## Hf4C3 [Cmmm, orthorhombic]
r²SCAN results
average volume per atom: 14.2 Å^3/atom